Calculated properties

With SevenNet-l3i5 (machine-learned potential), we obtain for NiVAsO₆ [Cc] a cell volume V (36 atoms) of 486.2 Å³ and a volume per atom of 13.51 Å³. With r2SCAN meta-GGA, we obtain for Bi₄Al₇CrO₁₈ [P2] a cell volume V (Z = 1) of 363.0 Å³. Calculations on Y₂ScGaN₄ [R-3m] with DFT (PBE) yield a cell volume V (hexagonal axes) of 305.2 Å³ and a number of formula units Z of 3. Calculations on Rh₂B₃ [P6₃/mmc] with SCAN+rVV10 yield a cell volume V of 96.18 Å³, a number of atoms in the cell of 10 and a volume per atom of 9.618 Å³. Calculations on beta-InSe [P63/mmc] with DFT-LDA yield a cell volume V (Z = 4) of 227.6 Å³ and a volume per atom of 28.45 Å³. Calculations on K₃RbZnAs₂ [R3m] with r2SCAN meta-GGA yield a cell volume V (hexagonal axes, Z = 3) of 787.9 Å³ and a volume per atom of 37.52 Å³. Calculations on rock-salt SiC [Fm-3m] with non-SCC DFTB (tight binding) yield a cell volume V (Z = 4) of 91.11 Å³. With SevenNet-l3i5 (machine-learned potential), we obtain for IrCoSi₂ [P2₁] a cell volume V of 98.65 Å³ and a number of formula units Z of 2. With r2SCAN meta-GGA, we obtain for cubic perovskite PbSnO3 [Pm-3m] a cell volume V (5 atoms) of 67.70 Å³. Calculations on wurtzite AlP with PBE+D3 yield a cell volume V (Z = 2) of 82.42 Å³ and a volume per atom of 20.60 Å³. Calculations on Sr₈Bi₄H₂O [I4/mmm] with r2SCAN+rVV10 yield a cell volume V of 884.1 Å³ and a number of atoms in the cell of 30. With DFT (PBEsol), we obtain for K₂SnBr₄ [C2/m] a cell volume V of 480.0 Å³ and a number of formula units Z of 2. With r2SCAN meta-GGA, we obtain for ScTaCN [P4/mmm] a cell volume V of 44.44 Å³, a number of formula units Z of 1 and a volume per atom of 11.11 Å³. Calculations on LaPt₃B [P6/mmm] with DFT (PBEsol) yield a cell volume V of 164.3 Å³, a number of formula units Z of 2 and a volume per atom of 16.43 Å³. With revPBE, we obtain for RuFeSi₄ [R-3m] a cell volume V (hexagonal axes) of 257.4 Å³, a number of atoms in the cell of 18 and a volume per atom of 14.30 Å³. With DFT (PBEsol), we obtain for ZrSiO4 [I41/amd] a cell volume V of 262.2 Å³ and a number of formula units Z of 4. With PET-OMAD-S (machine-learned potential), we obtain for beta-tin Ge [I4₁/amd] a cell volume V of 73.27 Å³, a number of atoms in the cell of 4 and a volume per atom of 18.32 Å³. Calculations on Sr2NH [P-3m1] with MACE-MPA-0 (machine-learned potential) yield a cell volume V (4 atoms) of 82.33 Å³. With revTPSS, we obtain for ZnBr₂ [I4₁/acd] (remark: it relaxed far from the starting structure) a cell volume V of 3617 Å³ and a number of formula units Z of 32. With DFT (PBEsol), we obtain for HfInSe₂ [R-3m] a cell volume V (hexagonal axes, 12 atoms) of 314.7 Å³. Calculations on Ga3Al2PAs4 [R3m] with DFT (PBE) yield a cell volume V (hexagonal axes) of 692.1 Å³, a number of formula units Z of 3 and a volume per atom of 23.07 Å³. Calculations on Ca₃Ag₄Au₃ [P2₁/m] with r2SCAN meta-GGA yield a cell volume V (Z = 2) of 430.6 Å³. With MACE-MPA-0 (machine-learned potential), we obtain for CsMg2Cu2As3 [Pmmm] a cell volume V of 197.5 Å³ and a number of formula units Z of 1. Calculations on Ca₂Zn₁₁CuGe₄ [I4/mmm] with HSE06 hybrid DFT yield a cell volume V (36 atoms) of 621.5 Å³.